First-principles data

formula, symmetry, method, result
MoPdZn2 intermetallic, P4/mmm, r²SCAN, volume of the unit cell 57.10 Å³; number of formula units Z 1
hafnium niobium tungsten nitride (HfNb2WN4), Pmm2, PBEsol, volume of the unit cell (Z = 1) 84.12 Å³
Cs2NaAsO4, P21/m, r²SCAN, volume of the unit cell 308.6 Å³; number of atoms in the cell 16; volume per atom 19.29 Å³
Mg4Pt15Sn intermetallic, P4/mmm, r²SCAN, volume of the unit cell 307.6 Å³; number of formula units Z 1
TiRu2 intermetallic, Cm, r²SCAN, volume of the unit cell (156 atoms) 2206 Å³
hafnium aluminum nitride (Hf3AlN2), Immm, PBEsol, volume of the unit cell (12 atoms) 174.1 Å³
PdPt4Ni3, I4/mmm, PET-OMat-S (machine-learned potential), volume of the unit cell (16 atoms) 221.9 Å³
BaZn2Al2, P4/nmm, r²SCAN, volume of the unit cell (10 atoms) 224.7 Å³; volume per atom 22.47 Å³
strontium technetium oxide (Sr2TcO4), I4/mmm, r²SCAN, volume of the unit cell (Z = 2) 195.3 Å³
gallium fluoride (GaF3), R-3c, LDA, "volume of the unit cell (hexagonal axes, 24 atoms) 253.8 Å³"
Rh5AuAl4 intermetallic, P4/mmm, r²SCAN, volume of the unit cell 137.2 Å³; number of formula units Z 1
barium lanthanum hydride (Ba3LaH9), P3m1, r²SCAN, volume of the unit cell (39 atoms) 690.7 Å³
lithium beryllium hydride (Li2BeH4), I-42d, r²SCAN, volume of the unit cell (28 atoms) 240.8 Å³
Hf2MoCN2, P3m1, PBEsol, volume of the unit cell 66.55 Å³; number of formula units Z 1; volume per atom 11.09 Å³
ZrRhPdAu intermetallic, Pmmm, HSE06, volume of the unit cell (Z = 1) 64.63 Å³; volume per atom 16.16 Å³
Sc2Ni15Ir2 intermetallic, R-3m, r²SCAN, volume of the unit cell (hexagonal axes) 695.4 Å³; number of formula units Z 3; volume per atom 12.20 Å³